Computed values

According to r²SCAN+rVV10, C6H8ClNO3 (P21/c) has a hull distance of 169 meV per atom, a cohesive energy of 4.69 eV per atom and a mass per unit volume of 1.56 g cm⁻³. According to r²SCAN, Ba2NpO2N2 (No. 139) has an electron effective mass in the ab plane of 0.76 mₑ and an electron effective mass along [001] of 4.2 mₑ. At the PBEsol level, the Co2PtSi2(100) surface (No. 127) (d_slab = 9.9 Å) shows a surface formation energy of 2.25 J m⁻². According to r²SCAN+rVV10 and r²SCAN, CdGaSbS (No. 160) has a max. thickness-shear k² of 0.1 %, a maximum effective transverse piezoelectric coefficient e_31,f of 0.07 C/m2 and a highest figure of merit for piezoelectric energy harvesting of 0 GPa. At the r²SCAN+rVV10 shifted to the HSE06 gap level, LiAuBr2 (No. 166) shows a n_o(589 nm) of 1.95 and a refractive index along the c axis at 589 nm of 2.29. According to r²SCAN, MgV3O9 (No. 15) has a B_0 of 28 GPa. At the PET-OMat-S (machine-learned potential) level, NbIrCuAl (No. 216) shows an atomic volume of 14.9 Å³ per atom. According to r²SCAN, Mo3PtCuN (No. 198) has a ratio of absorption cross-section to particle volume for a small sphere suspended in water at wavelengths of 400 to 700 nm of 8.9 μm²/μm³ and a ratio of absorption cross-section to particle volume for a small sphere suspended in water at wavelengths of 700 to 1350 nm of 2.5 μm²/μm³.